Computed values

formula & symmetry & method & result \\
\hline
KLaCuTe$_4$ (potassium lanthanum copper telluride) & P4/nmm & r2SCAN+rVV10 & unit cell volume 419.2 Å³; number of atoms in the cell 14 \\
PbAg$_2$S$_2$ (lead silver sulfide) & I4$_1$/amd & SevenNet-0 (machine-learned potential) & unit cell volume 485.3 Å³; number of formula units Z 4; volume per atom 24.27 Å³ \\
CaAs (calcium arsenide) & P-62m & r2SCAN+rVV10 & unit cell volume 312.5 Å³; number of formula units Z 6 \\
K$_2$TcBr$_2$F$_4$ & C2/m & DFT-r2SCAN & volume of the unit cell 385.0 Å³; number of formula units Z 2 \\